{"compound": "Fe3Al intermetallic", "space_group": "Fm-3m", "method": "HSE06", "volume of the conventional unit cell (Z = 4) [Å³]": 205.8, "volume per atom [Å³]": 12.86}
{"compound": "Eu4Ti3O10 (europium titanium oxide)", "space_group": "I4/mmm", "method": "PBE+U", "unit cell volume [Å³]": 439.3, "number of formula units Z": 2}
{"compound": "LaYAuZn intermetallic", "space_group": "F-43m", "method": "LDA", "conventional cell volume (Z = 4) [Å³]": 371.7}
{"compound": "HfAl2Mn3", "space_group": "P4/mmm", "method": "HISS", "unit cell volume (Z = 1) [Å³]": 102.5, "volume per atom [Å³]": 17.08}
{"compound": "BaSrInVO6", "space_group": "F-43m", "method": "AM05", "conventional cell volume (40 atoms) [Å³]": 517.6}
{"compound": "ordered InP0.5Sb0.5", "space_group": "Ima2", "method": "PBEsol", "unit cell volume [Å³]": 953.5, "number of atoms in the cell": 32, "volume per atom [Å³]": 29.80}
{"compound": "ordered Hg0.5Cd0.5S0.5Se0.5", "space_group": "Pmm2", "method": "PET-OMat-S (machine-learned potential)", "unit-cell volume [Å³]": 113.7, "number of atoms in the cell": 4}
{"compound": "Fr2CaAt4", "space_group": "I4/mmm", "method": "r²SCAN+rVV10", "cell volume V (14 atoms) [Å³]": 766.4}
{"compound": "double perovskite Pb2MgTeO6", "space_group": "R-3", "method": "HSE06", "volume of the conventional unit cell (hexagonal axes, Z = 3) [Å³]": 382.2}
{"compound": "CsPbInCl6 (cesium lead indium chloride)", "space_group": "P312", "method": "r²SCAN+rVV10", "cell volume V [Å³]": 322.6, "number of formula units Z": 1}
{"compound": "ordered Hf0.5Ti0.5C", "space_group": "P4/mmm", "method": "PBE", "volume of the conventional unit cell (4 atoms) [Å³]": 46.12}
{"compound": "FeNi2Te4 (iron nickel telluride)", "space_group": "Fd-3m", "method": "LDA", "cell volume [Å³]": 1152, "number of formula units Z": 8}
{"compound": "CsCl-type ZrCo", "method": "revPBE+D3", "unit-cell volume (Z = 1) [Å³]": 31.04}
{"compound": "KY(SO4)2", "space_group": "C2", "method": "r2SCAN", "volume of the conventional unit cell [Å³]": 340.1, "number of formula units Z": 2}
{"compound": "TiOF2", "space_group": "C222_1", "method": "r2SCAN", "unit cell volume [Å³]": 397.4, "number of formula units Z": 8}
{"compound": "Ba2HfPbO6", "space_group": "P4/mmm", "method": "PBEsol", "unit-cell volume (Z = 1) [Å³]": 149.0, "volume per atom [Å³]": 14.90}
{"compound": "AuAgBr6", "space_group": "P312", "method": "r2SCAN", "cell volume (Z = 1) [Å³]": 223.2}
{"compound": "Cs2Rb7Br9", "space_group": "Amm2", "method": "r²SCAN+rVV10", "unit cell volume (Z = 2) [Å³]": 1659}
{"compound": "CaVO3 (calcium vanadium oxide)", "space_group": "Cmcm", "method": "HSE06", "cell volume V [Å³]": 332.8, "number of atoms in the cell": 20}
{"compound": "Mn4Ni5Sb4 (manganese nickel antimonide)", "space_group": "P-43m", "method": "r2SCAN", "unit-cell volume [Å³]": 209.0, "number of atoms in the cell": 13, "volume per atom [Å³]": 16.08}
{"compound": "Cu2RuO6", "space_group": "P2/m", "method": "r2SCAN", "unit cell volume (Z = 1) [Å³]": 106.1}
{"compound": "K2NaAsSeS3", "space_group": "Cm", "method": "r2SCAN", "volume of the unit cell (16 atoms) [Å³]": 429.0}
{"compound": "4H-SiC", "method": "PBEsol+D3(BJ)", "unit cell volume (Z = 4) [Å³]": 82.47, "volume per atom [Å³]": 10.31}
{"compound": "ordered Ba4In0.5Ga0.5Sb3O12", "space_group": "I-4m2", "method": "r²SCAN+rVV10", "unit cell volume (80 atoms) [Å³]": 1150}
{"compound": "CdCoCr4O8", "space_group": "F-43m", "method": "PBE+U", "volume of the conventional unit cell [Å³]": 641.8, "number of formula units Z": 4}
{"compound": "LaLu3Cr4C2Si4", "space_group": "Amm2", "method": "HSE06", "conventional cell volume (28 atoms) [Å³]": 450.1}
{"compound": "L12 TiIr3", "space_group": "Pm-3m", "method": "MS2", "volume of the unit cell [Å³]": 56.26, "number of formula units Z": 1, "volume per atom [Å³]": 14.07}
{"compound": "ordered Nb0.75Ta0.25O2", "space_group": "C222", "method": "r2SCAN", "cell volume V [Å³]": 287.0, "number of atoms in the cell": 24}
{"compound": "CoPd intermetallic", "space_group": "C2/m", "method": "PET-OMat-S (machine-learned potential)", "cell volume V (Z = 4) [Å³]": 106.6, "volume per atom [Å³]": 13.32}
{"compound": "Ir", "method": "GFN1-xTB (tight binding)", "volume of the conventional unit cell (4 atoms) [Å³]": 61.02}
{"compound": "Mo2Zn intermetallic", "space_group": "P2_1/m", "method": "r2SCAN", "unit cell volume [Å³]": 90.72, "number of atoms in the cell": 6}
{"compound": "RbZnP", "space_group": "P63/mmc", "method": "PET-OMat-S (machine-learned potential)", "cell volume V (6 atoms) [Å³]": 162.0, "volume per atom [Å³]": 27.01}